formula & space group & system & functional & result \\
\hline
VZn15 & P-6m2 & - & r²SCAN & log moment slope with log volume 0.82; hydrostatic bulk modulus 94.5 GPa \\
half-Heusler ZrRhSb & - & vacant Sb site, in the growth limit that most favours this defect & r2SCAN with HSE06 band edges & formation energy with Fermi level at valence band top (charge -3) 6.96 eV \\
Fe3V2Sb(PO4)6 & R3 & - & r2SCAN+U shifted to the HSE06 gap & refractive index at long wavelengths 1.82; electronic permittivity 3.31; refractive index at 589 nm 1.75; birefringence at long wavelengths 0.168; birefringence at 589 nm 0.053; onset of direct absorption at 1 per μm 1.73 eV \\
germanium disulfide & P42/nmc & T = 600 K & r2SCAN+rVV10 & median speed (heat carriers along the best direction) 3.6 km/s; median lifetime (heat carriers along the best direction) 6.0 ps \\
LaWN3 & R3c & electrons & HSE06 with spin–orbit coupling & highest power factor over relaxation time (300 K) 17 ×10¹⁰ W/(m K² s); highest power factor over relaxation time (600 K) 41 ×10¹⁰ W/(m K² s); highest power factor over relaxation time (900 K) 68 ×10¹⁰ W/(m K² s) \\
Zr3CN2 & P63/mmc & - & LAK & calculated band gap 0.00 eV \\
lead manganite & P2/c & - & r2SCAN+U+rVV10 & field gradient Vzz (Pb) -40.0 ×10²¹ V/m²; field gradient's asymmetry (Pb) 0.34 \\
Y4PSeS2 & P2/m & - & r²SCAN & resistivity times mean free path along worst axis 23.1 ×10⁻¹⁶ Ω m² \\